DFT results

Compound  Symmetry  System  Theory  Result
SrPb(SeO4)2  I-4  -  r2SCAN  K$_0$ 78 GPa
Sc$_3$Ag$_2$  P4/mmm  -  r2SCAN  net magnetic moment μ 0.00 μB/atom
CaNiRuGe$_2$  I-4m2  -  MACE-MPA-0 (machine-learned potential)  volume per atom 17.6 Å³/atom
Ca$_3$Ag$_6$Sn$_5$  Immm  -  r2SCAN+rVV10  rigidity modulus 29 GPa; Young's modulus (Y) 76 GPa
Hf$_3$Nb$_2$Ga$_3$(0001)  P6$_3$/mcm  half a layer of Nb termination above Hf$_3$Ga$_3$  r2SCAN  change in distance of the outermost Nb atoms from the slab midplane on relaxation -0.20 Å
Nb14WMn  P4/mmm  -  r2SCAN  C11 254 GPa; C12 129 GPa; C13 123 GPa; C33 255 GPa; C44 30.1 GPa; C66 27.2 GPa
SrCa$_2$P$_2$  P-3m1  O on the P site  r2SCAN+rVV10 with HSE06 band edges  (+/0) charge transition level above the VBM 1.81 eV; (+/0) charge transition level below the CBM 0.51 eV
SrCaI4  P2/m  +2% biaxial strain in the (100) plane  SevenNet-0+D3(BJ) (machine-learned potential)  softest optical mode frequency at q = 0 (negative if unstable) 28.32 cm⁻¹